First-principles data

Q: What does GGA-PBEsol give for CsPtF₆ (R3̄m, No. 166) (uniaxial strain ∥ [11̄00]: -1%)?
A: The density of states within about 0.2 eV of the Fermi level is 1.644 states/eV per atom, the energy relative to the unstrained cell is 0.306 meV/atom and the uniaxial stress, positive in tension is -0.253 GPa.

Task: estimate the r²SCAN result for Sc₆RuRh₅ (Cmmm, No. 65).
Answer: resistivity times mean free path along worst axis 21.8 ×10⁻¹⁶ Ω m²

Task: estimate the r²SCAN result for La5B2O2N4 (C2/m).
Answer: mean Bader charge (La) 1.74 e, mean Bader charge (B) 1.15 e, mean Bader charge (O) -1.46 e and mean Bader charge (N) -2.02 e

Q: What does HSE06 with spin–orbit coupling give for hole carriers in MgGaAlTe₂Se₂ (P1, No. 1)?
A: The Seebeck coefficient at 900 K (doping 1e+18 per cm³) is 746 μV/K, the Seebeck coefficient at 900 K (doping 1e+19 per cm³) is 548 μV/K, the Seebeck coefficient at 900 K (doping 1e+20 per cm³) is 351 μV/K and the Seebeck coefficient at 900 K (doping 1e+21 per cm³) is 164 μV/K.

Q: What does r²SCAN give for AgCu₂O₂(SO₄)₂ (C2/m, No. 12)?
A: The site moments (Cu) is 0.06 μB.

Task: estimate the r²SCAN+D3(BJ) result for the (100) surface of BaLaNO (Pca21) (11.1 Å film).
Answer: calculated band gap 1.0 eV

Q: What does r²SCAN with spin–orbit coupling give for AgZnAsO4 (I-4)?
A: The undoped Seebeck coefficient (900 K) is -624 μV/K.

Task: estimate the a hydrogen-like model (on r²SCAN's band mass) result for a lithium interstitial defect in cubic strontium titanate (remark: a hydrogen-like estimate).
Answer: defect's donor level, below the conduction-band bottom 0.00 eV and defect's deepest level, from the nearer band edge 0.00 eV

Q: What does r²SCAN give for CdSiBi₂ (I4̄2d, No. 122) (uniaxial strain ∥ [100]: +1%)?
A: The lowest optical phonon at the zone centre (negative if imaginary) is 17.07 cm⁻¹.

Task: estimate the HSE06 with spin–orbit coupling result for CB electrons in ordered Ba₀.₅Sr₀.₅O (R3̄m, No. 166).
Answer: Seebeck coefficient at 900 K (doping 1e+18 per cm³) -659 μV/K, Seebeck coefficient at 900 K (doping 1e+19 per cm³) -461 μV/K, Seebeck coefficient at 900 K (doping 1e+20 per cm³) -267 μV/K and Seebeck coefficient at 900 K (doping 1e+21 per cm³) -101 μV/K

Task: estimate the vdW-DF2 result for hcp Gd (P63/mmc).
Answer: spin moment of Gd 7.18 μB
In the lab, it shows an ordered moment of 6.44 μB (single crystal, for Gd, local 4f moment by spin density integration, below saturation at unstated measurement temperature, excludes conduction electron polarization, polarized neutron diffraction).

Task: estimate the r²SCAN+rVV10 result for manganese disulfide (MnS₂) (R3̄m, No. 166).
Answer: electron density of states mass 5.3 m_e, effective density of conduction states at 300 K 3.1e+20 per cm³, distance to the next conduction band of its spin 0.47 eV, hole mass 1.3 m_e, hole density of states mass 3.8 m_e and effective density of valence states at 300 K 1.9e+20 per cm³